Computed values

r²SCAN gives Bi3CmO6 in R3 a local magnetic moment on Cm of 6.38 μ_B.
r2SCAN+rVV10 gives monoclinic ordered Ba0.5Sr1.5Cu in C2/m, monoclinic a Ba magnetic moment of 0.04 μ_B.
r²SCAN gives monoclinic CeGeOSe2 in P2_1/m, monoclinic a Ce magnetic moment of 0.49 μ_B and an O magnetic moment of -0.03 μ_B.
r²SCAN gives monoclinic Sr2LaPtO6 in P2_1/c, monoclinic a Pt magnetic moment of 0.35 μ_B.
r²SCAN gives Np2O4F in R-3m a Np magnetic moment of 2.29 μ_B.
r²SCAN predicts that hexagonal La3Y2Ge3 in P6_3/mcm, hexagonal has a La magnetic moment of 0.19 μ_B, an Y magnetic moment of 0.23 μ_B and a Ge magnetic moment of -0.05 μ_B.
r²SCAN predicts that orthorhombic La2Mg4CoPd in Amm2, orthorhombic has a Co magnetic moment of 1.65 μ_B.
r²SCAN gives tetragonal Sc4MnZn3 in P4/mmm, tetragonal a Mn magnetic moment of 3.86 μ_B.
r2SCAN+U predicts that orthorhombic CuMg14FeO16 in Pmmm, orthorhombic has a Cu magnetic moment of -0.45 μ_B and a Fe magnetic moment of 3.58 μ_B.
r²SCAN gives RhPt2Au in P4/mmm a Rh magnetic moment of 1.21 μ_B and a Pt magnetic moment of 0.38 μ_B.
r²SCAN gives rhombohedral Pu3Pd4 in R-3, rhombohedral a Pu magnetic moment of 4.87 μ_B.
r²SCAN predicts that orthorhombic CaScSn in Pnma, orthorhombic has a Ca magnetic moment of 0.08 μ_B, a Sc magnetic moment of 0.52 μ_B and a Sn magnetic moment of -0.04 μ_B.
r²SCAN gives cubic CaNi4Cu in F-43m, cubic a Ca magnetic moment of -0.04 μ_B and a Ni magnetic moment of 0.53 μ_B.
r²SCAN predicts that monoclinic NiRuIr3 in P2_1/m, monoclinic has a Ni magnetic moment of 0.55 μ_B and a Ru magnetic moment of 0.36 μ_B.
r²SCAN predicts that tetragonal Sc5CoIn4 in P4/mmm, tetragonal has a Co magnetic moment of -1.58 μ_B.
r2SCAN+rVV10 gives orthorhombic CsCdPuS3 in Cmcm, orthorhombic a Pu magnetic moment of 4.77 μ_B.
r2SCAN+U predicts that trigonal KMgUBr6 in P-31c, trigonal has a U magnetic moment of 2.79 μ_B.
r2SCAN+U+rVV10 predicts that monoclinic Cu2AsCl6 in C2/c, monoclinic has a Cu magnetic moment of 0.31 μ_B.
r²SCAN gives monoclinic GdY3(PO4)4 in Cm, monoclinic a Gd magnetic moment of 6.88 μ_B.
r2SCAN+U predicts that Cr3V(PO4)6 in P1 has a V magnetic moment of 0.05 μ_B.
r2SCAN+U predicts that triclinic Cr(PO4)F in P-1, triclinic has a F magnetic moment of 0.04 μ_B.
r²SCAN gives tetragonal BaNiRhGe2 in I-4m2, tetragonal a Ni magnetic moment of 0.10 μ_B and a Rh magnetic moment of 0.05 μ_B.
r2SCAN+U gives cubic NiPaF6 in Fm-3m, cubic a Ni magnetic moment of 1.76 μ_B and a Pa magnetic moment of 0.81 μ_B.
r2SCAN+U predicts that triclinic Tl2MnPuCl8 in P-1, triclinic has a Mn magnetic moment of 4.43 μ_B and a Pu magnetic moment of 3.90 μ_B.